Simulation summary

Formula; Space group; experiment; Theory; Result
anti-Ruddlesden-Popper Sr4Sb2O; I4/mmm; -; HSE06; calculated direct band gap 1.69 eV
CsTa2O5(OH); Cc; -; HSE06; "calculated direct band gap 5.39 eV; calculated electronic band gap E_g with SOC included 5.13 eV"
CaNbF7; Imma; -; HSE06; "calculated direct band gap 6.10 eV; ρ 2.19 g/cm3; energy above the lowest-energy combination of other phases 32 meV/atom"
LiYO2; Pnma; -; HSE06; calculated direct band gap 6.37 eV
anatase-type SnO2; I4_1/amd; SnO2 (tetragonal, P42/mnm): band gap 3.6 eV; r2SCAN; calculated direct band gap 2.75 eV
Rb2CuAlP2; P4_2/m; -; HSE06; "calculated direct band gap 2.44 eV; ρ 3.26 g/cm3"
Na3MnCl6; P2_1/c; -; r²SCAN+U; calculated direct band gap 0.80 eV
Ra11VO13; Pm; -; r²SCAN+U; calculated direct band gap 1.06 eV
Cs2PdI4Cl2; I4/mmm; -; HSE06; calculated direct band gap 0.80 eV
NaMgBi; P4/nmm; -; HSE06; calculated direct band gap 0.74 eV
ScSiTe3; P-31m; -; HSE06; calculated direct band gap 1.67 eV
Sr3Al2As4; C2/c; -; HSE06; calculated direct band gap 1.78 eV